Within HSE06 hybrid DFT, RhPO4 (space group Imma) is found to have an optical permittivity ε_opt of 3.86, a refractive index n of 1.97, a birefringence of 0.093, a below-gap reflectance of 0.106 and an optical polarizability of 8.55 Å³ per formula unit.
Within DFT (PBEsol), SrCaMg4Si2Sn2 (space group Amm2, #38) is found to have a ΔH_f of -0.36 eV atom⁻¹.
Within r2SCAN + SOC, BaLaCuTeSe2 (space group Cmcm, #63) (remark: The undoped crystal's own electrons and holes change the coefficient by 10 μV/K or more up to 10¹⁸ per cm³ at 900 K, and the second set's often at heavier doping and lower temperature too. Those values hang on the gap, and on giving electrons and holes the same relaxation time. r2SCAN usually makes a gap too narrow. HSE06 gives these bands a gap of 1.56 eV) is found to have a Seebeck coefficient α at 600 K without doping of -221 μV K⁻¹ and a Seebeck coefficient α at 900 K without doping of -249 μV K⁻¹.
Within MACE-MPA-0 (machine-learned potential), Zr4PdAg (space group Cmmm) is found to have a lowest ω_opt(Γ) (< 0 if imaginary) of 57.94 cm-1.
Ti6InAl (space group P-6m2) was studied in r2SCAN meta-GGA (remark: metallic, and in good metals electrons carry most of the heat), where its Pugh's ratio B/G equals 2.41, its longitudinal speed of sound equals 5.75 km s⁻¹, its speed of sound (transverse waves) equals 2.97 km s⁻¹, its Debye-averaged speed of sound equals 3.33 km s⁻¹, its Θ_D equals 382 K and its minimum lattice thermal conductivity equals 0.97 W/mK.
Within r2SCAN+rVV10, half-Heusler ScPtSb is found to have a bulk modulus B of 128 GPa.
Within r2SCAN meta-GGA, Ti6PdSb2 (space group P-62m, #189) is found to have an imaginary part of the interband dielectric function at 0.5 eV of 50, an imaginary part of the interband dielectric function at 0.75 eV of 42, an imaginary part of the interband dielectric function at 1 eV of 40, an imaginary part of the interband dielectric function at 1.25 eV of 39, an imaginary part of the interband dielectric function at 1.5 eV of 28 and an imaginary part of the interband dielectric function at 2 eV of 21.
Within HSE06 hybrid DFT, Na2Mg5(PO4)4 (space group P-1, #2) is found to have a theoretical band gap of 7.02 eV.
Ca3N (space group P63/mcm) was studied in r2SCAN+rVV10, where its real permittivity ε′ at 633 nm equals -3.3 and its ε_2 at 633 nm equals 1.8.
La2YRu (space group Pnma, #62) was studied in r2SCAN meta-GGA, where its hyperbolic bandwidth equals 0.00 eV and its average interband contribution to Im(ε) in the 800–2500 nm range equals 50.
Within r2SCAN meta-GGA, RbGe3As3 (space group Pnma, #62) is found to have a ΔH_f of -0.25 eV atom⁻¹.
SnO on HgI2 was studied in r2SCAN+rVV10 with HSE06 band edges, where its conduction band lineup (SnO measured from HgI2) equals 1.68 eV.